rock-salt barium sulfide by PBEsol -> unit cell volume (Z = 4) 255.2 Å³
IrRu3 (P63/mmc) by SevenNet-l3i5 (machine-learned potential) -> cell volume V 112.7 Å³, number of atoms in the cell 8
HfZn2GeO6 (P2_1/c) by r2SCAN+rVV10 -> unit-cell volume (Z = 4) 480.4 Å³
ZnAuAg3 (C2/c) by HSE06 -> volume of the conventional unit cell 341.2 Å³, number of atoms in the cell 20
MoLaO4 (I4_1/amd) by MACE-MPA-0 (machine-learned potential) -> cell volume V 404.6 Å³, number of atoms in the cell 24
antiperovskite K3OI by revTPSS -> volume of the unit cell (Z = 1) 153.3 Å³
Ti4In2CO (P-3m1) by PBEsol -> volume of the unit cell (Z = 1) 114.8 Å³
C15 Al2Sc (Fd-3m) by PBE -> cell volume V (Z = 8) 435.5 Å³, volume per atom 18.14 Å³
NaCl-type lithium iodide by HSE06+D3 -> volume of the unit cell 196.4 Å³, number of formula units Z 4
PuIBrCl (Imm2) by r2SCAN+rVV10 -> volume of the conventional unit cell 293.6 Å³, number of atoms in the cell 8
Ga3Ir3Ti2HfCa3 (Imm2) by PBEsol -> unit cell volume 398.8 Å³, number of formula units Z 2
RuSnIn14La16O48 (P-1) by r2SCANh -> unit cell volume 1109 Å³, number of atoms in the cell 80
AuAg2Cd (P3m1) by PET-OMat-S (machine-learned potential) -> conventional cell volume 74.74 Å³, number of formula units Z 1
ScLiIn2 (P4/mmm) by MACE-MPA-0 (machine-learned potential) (remark: doubtful: it relaxed to a cell whose proportions differ from the given one's by over 8%) -> unit cell volume (Z = 1) 86.85 Å³
MgSiPAs (I212121) by r2SCAN -> unit cell volume (16 atoms) 353.1 Å³
C3H5I5NNb (Pna2_1) by r2SCAN+rVV10 -> unit-cell volume (60 atoms) 1418 Å³